DFT results

Cs₂Mg₃Zr₂S₈ [P1̄] by PBEsol → conventional cell volume (15 atoms) 404.8 Å³
HfAl₃C₃ [P6₃/mmc] by PBE → cell volume (Z = 2) 163.4 Å³
Sc4TaN5 [Immm] by r²SCAN → unit-cell volume 221.4 Å³, number of atoms in the cell 20
TiW₇ [Cmmm] by EAM (force field) → volume of the unit cell (16 atoms) 256.9 Å³
CsPd₃TlPb₄ [P3m1] by r²SCAN → cell volume V 272.2 Å³, number of atoms in the cell 9
Zr₂VMnGe₂ [P4̄m2] by MACE-MPA-0 (machine-learned potential) → cell volume V (6 atoms) 101.6 Å³
Li₂H₂AsCl [Pmm2] by PET-OMat-S (machine-learned potential) → unit cell volume (6 atoms) 99.00 Å³
KGaH₂ [Cmcm] by PBEsol0 → conventional cell volume (Z = 4) 282.3 Å³
CaBiO2I [Cmcm] by r²SCAN → unit cell volume (Z = 4) 434.6 Å³
GeHfS₂Te₂ [P3̄m1] by rev-vdW-DF2 → unit cell volume (Z = 1) 143.2 Å³, volume per atom 23.86 Å³
Sn [Cmcm] by GFN1-xTB (tight binding) → unit cell volume 276.2 Å³, number of atoms in the cell 8
Li₂MgSi [F4̄3m] by r²SCAN → unit cell volume 256.5 Å³, number of atoms in the cell 16, volume per atom 16.03 Å³
SnO2 [P63/mmc] by PW91 → unit cell volume 367.0 Å³, number of formula units Z 4
TaW4 [I4/m] by PBEsol → conventional cell volume (Z = 2) 160.0 Å³
NbCu₂ [Immm] by LDA → unit cell volume 78.09 Å³, number of atoms in the cell 6
TlIn₂(BO₃)₃ [P3̄c1] by r2SCAN+rVV10 → unit cell volume 321.9 Å³, number of formula units Z 2, volume per atom 10.73 Å³
Ba₂SeTe [P4/mmm] by N12 → cell volume 157.4 Å³, number of formula units Z 1
W₂Mo₃S₄Se₆ [Cm] by r2SCAN+D3(BJ) → conventional cell volume 585.6 Å³, number of atoms in the cell 30
LaPtP [I41md] by r2SCAN+SOC → unit-cell volume (Z = 4) 253.9 Å³
alpha-NaFeO2-type SrHfN2 [R-3m] by r2SCANh → volume of the conventional unit cell (hexagonal axes) 169.8 Å³, number of formula units Z 3
Mg₂HfZn₃ [P4/mmm] by r²SCAN → unit-cell volume (Z = 1) 103.8 Å³
CoF3 [P42/mnm] by r2SCANh → unit-cell volume 190.1 Å³, number of atoms in the cell 16
Co₂Pt₃Ni₃ [Cm] by PBEsol → unit-cell volume (16 atoms) 199.6 Å³
Sr2FeNbO6 [P4/mmm] by PBE → volume of the conventional unit cell 127.8 Å³, number of atoms in the cell 10, volume per atom 12.78 Å³
MnCoOS [Cm] by MACE-MPA-0 (machine-learned potential) (remark: doubtful: it relaxed to a cell whose proportions differ from the given one's by over 8%) → unit cell volume (Z = 2) 122.5 Å³
Al2TaVO8 [Cm] by PET-OMat-S (machine-learned potential) → cell volume 278.6 Å³, number of atoms in the cell 24
Mo3WS8 [P-6m2] by optB88-vdW → unit cell volume 220.5 Å³, number of formula units Z 1
rock salt ZrN [Fm3̄m] by LDA → volume of the unit cell 93.42 Å³, number of atoms in the cell 8, volume per atom 11.68 Å³
Y₂ZrSb₃ [I4/mmm] by r2SCAN+rVV10 → volume of the conventional unit cell (12 atoms) 331.9 Å³
ZnO [P3m1] by HSE06 → cell volume V (Z = 6) 143.3 Å³
Pr₂Ni₃Ge₅ [Ibam] by r²SCAN → unit cell volume (40 atoms) 690.8 Å³
ε-TaN [P6̄2m] by r2SCAN+SOC → unit cell volume 68.07 Å³, number of atoms in the cell 6, volume per atom 11.35 Å³